Calculated properties

compound; theory; remark; CBO (Ga0.5Si0.5O1.5N0.17 relative to GaN) [eV]
amorphous Ga0.5Si0.5O1.5N0.17 on GaN; r²SCAN with hybrid band edges; "a learned potential made the glass; this method failed a lab check: barrier for electrons"; 2.058